According to r²SCAN, MgCa₄Si₂N₆ [C2/m] has a cell volume of 351.3 Å³ and a number of atoms in the cell of 26.
At the r²SCAN level, Ti₂VHfSi₈ [Cm] shows a cell volume of 344.5 Å³ and a number of atoms in the cell of 24.
At the r²SCAN level, RuSi₃B₄C₃ [P3m1] shows a cell volume of 106.3 Å³ and a number of formula units Z of 1.
According to vdW-DF3-opt2, A15 AuZr₃ has a cell volume of 164.3 Å³, a number of atoms in the cell of 8 and a volume per atom of 20.54 Å³.
At the SevenNet-l3i5 (machine-learned potential) level, elpasolite Rb2KGaF6 [Fm-3m] shows a cell volume of 721.3 Å³ and a number of atoms in the cell of 40.
According to r²SCAN, Cu₅Pd₆Mg [Immm] has a cell volume (Z = 2) of 324.7 Å³ and a volume per atom of 13.53 Å³.
According to r2SCAN+U, NaBa2MoO6 [R3m] has a cell volume (hexagonal axes, 30 atoms) of 438.9 Å³ and a volume per atom of 14.63 Å³.
At the r²SCAN level, AlAgZn [P-6m2] shows a cell volume (3 atoms) of 48.61 Å³ and a volume per atom of 16.20 Å³.
At the r2SCAN+D3(BJ) level, Sn₂Cu₂Ca [C2/m] shows a cell volume (Z = 2) of 206.6 Å³.
According to LDA, half-Heusler titanium nickel tin has a cell volume (Z = 4) of 196.2 Å³.
According to PBE+D3(BJ), indium monosulfide [C2/m] has a cell volume (8 atoms) of 183.6 Å³ and a volume per atom of 22.95 Å³.
At the r2SCAN+rVV10 level, BiDy₃O₃ [C2/m] shows a cell volume of 519.1 Å³ and a number of atoms in the cell of 28.
At the HSE06+D3(BJ) level, C₂H₆N₁₀O₂ [P-1] shows a cell volume (Z = 1) of 183.0 Å³.
At the r²SCAN level, Al2SiO5 [P42/mnm] shows a cell volume of 435.5 Å³, a number of formula units Z of 4 and a volume per atom of 13.61 Å³.
According to vdW-DF-cx, cadmium chloride [R-3m] has a cell volume (hexagonal axes) of 224.4 Å³, a number of formula units Z of 3 and a volume per atom of 24.93 Å³.
At the PBE level, HgZnTe₂ [P-4m2] shows a cell volume of 132.2 Å³ and a number of formula units Z of 1.
At the r2SCAN+rVV10 level, PrSeBr [P2₁/c] shows a cell volume (Z = 4) of 373.6 Å³.
At the r²SCAN level, Ir₃Nb₃As₄ [R3m] shows a cell volume (hexagonal axes, 30 atoms) of 580.2 Å³.
According to revPBE, calcium metaniobate [Pbcn] has a cell volume (36 atoms) of 481.7 Å³.
According to PBEsol, CsSbO₂ [C2/c] has a cell volume (16 atoms) of 374.7 Å³.
According to r²SCAN, Ta2MoTiSi4 [Pmm2] has a cell volume (8 atoms) of 122.7 Å³ and a volume per atom of 15.34 Å³.
According to LDA, Al₄Ag [I4/mmm] has a cell volume of 157.3 Å³, a number of atoms in the cell of 10 and a volume per atom of 15.73 Å³.
At the PBE level, Ni₃YbSi₂ [P6/mmm] shows a cell volume of 83.82 Å³, a number of formula units Z of 1 and a volume per atom of 13.97 Å³.
At the PBEsol level, In3GaBNP4 [Cm] shows a cell volume (20 atoms) of 377.7 Å³ and a volume per atom of 18.89 Å³.